* IrNi2MgO6 [R3, No. 146]: r2SCAN meta-GGA mean local plus induced spin moment per Ir atom 2.06 μ_B
* Zr2ScP [Cmcm, No. 63]: r2SCAN meta-GGA real part ε_1 of the complex permittivity for 633 nm light -0.37, ε_2 at 633 nm 23
* Sr5Ge5Si2 [C2/m, No. 12]: r2SCAN meta-GGA mean Bader effective charge Q_B of Sr 1.34 e, mean Bader effective charge Q_B of Ge -1.11 e, mean Bader effective charge Q_B of Si -0.57 e
* PdFeBr5 [C2/c, No. 15]: HSE06 hybrid DFT theoretical direct gap E_g^dir 1.52 eV